Computed values

Within PET-OMat-S (machine-learned potential), Ba2SrCaAg (P4/mmm) (remark: without LO-TO splitting) is found to have a highest-frequency Γ mode without LO–TO splitting of 187 1/cm.